Simulation summary

| Compound | Space group | Case | Method | Result |
|---|---|---|---|---|
| BaSrInWO6 | C2/c | - | r²SCAN+U | elastic constant C46 0.5 GPa |
| LiSnTe₂ | #15 | (001)-oriented surface | r²SCAN+rVV10 | work function Φ 4.92 eV |